DFT results

r2SCAN run on PdPtAu2 [R3m, no. 160] finished: incompressibility = 189 GPa
PBEsol run on ZnTe [P6422], at 2 GPa finished: theoretical lowest direct band-gap energy E_dir = 0.629 eV; vs observed: ZnTe (F-43m) at ambient pressure: band gap 2.26 eV (298 K)
PET-OMat-S (machine-learned potential) run on BeMg4SSe4 [R3m, no. 160] finished: heat of formation = -1.1 eV/atom
r2SCAN run on La6YIn [P4/mmm, no. 123] finished: shear modulus = 18.8 GPa, Young modulus = 46.5 GPa, Poisson's ratio (μ) = 0.24, ρ_calc = 6.14 g/cm^3, bulk modulus (K) = 29.3 GPa, universal anisotropy index A^U = 0.59
r2SCAN run on Nd6Ge2RuS14 [P3] finished: incompressibility = 68 GPa
r2SCAN run on Sc2Al [P63/mmc, no. 194], -0.5% (10-10) biaxial strain finished: lattice parameter c = 6.137 Å, ρ_calc = 3.058 g/cm^3, avg. NN distance r_NN = 2.902 Å, shortest Al–X distance (X in the first shell) = 2.819 Å, longest Al–neighbour distance in the first coordination sphere = 3.230 Å, strain along the (10-10) plane normal = 0.326 %; vs observed: unstrained Sc2Al (Ni2In type, P63/mmc): a = 4.888, c = 6.166 Å (powder, X-ray diffraction)
r2SCAN run on Ta5Si3B [P63/mcm, no. 193] finished: density of states at the Fermi level = 0.39 per eV per atom
r2SCAN run on IGZO (InGaZnO4) [P2/m, no. 10], Si-for-Ga substitution paired with the O vacancy, alloy with ordered site occupancy finished: charge-state transition level (3+/1+) referenced to the VBM = 1.20 eV
PBEsol run on Fe6PbSi [P4/mmm, no. 123] finished: frequency of the lowest Γ-point optical mode (negative values denote imaginary frequencies) = 91.18 cm-1
r2SCAN run on YPtAu2 [I4/mmm, no. 139] finished: R(450 nm) = 48 %, R(550 nm) = 50 %, R(633 nm) = 54 %, R(650 nm) = 54 %
r2SCAN run on Ba2SrH3O3Br3 [R3, no. 146] finished: electron effective mass m* = 0.39 mₑ
rev-vdW-DF2 run on rhombohedral boron carbide finished: atomic volume = 7 Å³/atom
r2SCAN+rVV10 run on RbNaS [P4/nmm, no. 129] finished: incompressibility = 26 GPa
r2SCAN with HSE06 band edges run on AgNb3O8 [Ibam, no. 72], Cl-for-O substitution, Wyckoff 8j, x = 0.01, y = 0.17, z = 0 (remark: further charges may be stable) finished: no. of unpaired e⁻ (charge +1) = 0.00, no. of unpaired e⁻ (charge 0) = 1
r2SCAN run on In5As3S3 [Cm, no. 8], temperature: 300 finished: lattice thermal conductivity along the most conductive direction at 300 K (BTE, r2SCAN) = 7.28 W/m-K, Tr(κ_L)/3 of the isotopically pure material at 300 K (BTE, r2SCAN functional) = 6.66 W/m-K, 4-phonon to total scattering rate ratio for heat-carrying modes (phonon BTE, r2SCAN, 300 K) = 10.9 %, phonon mean free path at 50% cumulative lattice thermal conductivity at 300 K (BTE, r2SCAN) = 194.9 nm, BTE-calculated LTC along the a axis at 300 K using r2SCAN = 7.02 W/m-K, lattice thermal cond. κ_latt ∥ b (T = 300 K, r2SCAN, Boltzmann eq.) = 5.72 W/m-K
r2SCAN + SOC run on Zr6CI14 [Cmce, no. 64] finished: electronic band gap at the r2SCAN+SOC level = 0.90 eV
r2SCAN+rVV10 shifted to the HSE06 gap run on BaAg2RuBr8 [P-1] finished: theoretical optical absorption onset relative to E_g = 0.13 eV, optical absorption edge at 10 μm⁻¹ (direct transitions only) = 1.24 eV, α_direct at λ = 589 nm = 9.2 per μm, ideal solar cell efficiency η (thickness L = 0.5 μm, direct absorption) = 28.1 %
r2SCAN run on Pu2AsO2 [P-3m1, no. 164] finished: average Pu Bader charge = 1.98 e, average As Bader charge = -1.35 e, average O Bader charge = -1.31 e
HSE06 run on HfSiO4 [I41/amd], Y on Hf's site next to a vacancy of O finished: total magnetization for charge state q = +1 = 0 μ_B, total magnetization for charge state q = -1 = 0 μ_B, total magnetization for charge state q = -2 = 1 μ_B, total magnetization for charge state q = -3 = 0 μ_B
r2SCAN+rVV10 run on amorphous As–Se–S (5 at.% As, 68 at.% Se and 27 at.% S) (remark: a learned potential made the glass; its conductivities tend to be high) finished: Cahill–Pohl κ_min at 300 K = 0.23 W/m-K, high-temperature k_min from the Cahill model = 0.24 W/m-K, longitudinal acoustic (LA) sound velocity v_LA = 2.00 km/s, transverse acoustic velocity = 1.05 km/s
r2SCAN+rVV10 run on monolayer tin diselenide/zirconium carbide (100) interface finished: unrelaxed W_sep = 0.902 J/m², interfacial spacing = 2.84 Å, contact work function = 4.11 eV, VL shift on addition of the two-dimensional layer = 0.932 eV
r2SCAN+rVV10 run on platinum(111) deposited on bixbyite-structured scandium oxide (110) finished: interfacial separation = 2.06 Å
HSE06 run on Ba2Sb2Se5 [P21, no. 4] finished: theoretical direct gap E_g^dir = 1.68 eV, theoretical electronic band gap E_g with SOC included = 1.50 eV, theoretical spin-orbit-corrected direct band-gap energy = 1.62 eV
r2SCAN+rVV10 with HSE06 band edges run on copper aluminum ditelluride (110) on top of cubic cadmium sulfide (110) finished: VBO (film − the substrate) = 1.48 eV, CBO (film − the substrate) = 1.48 eV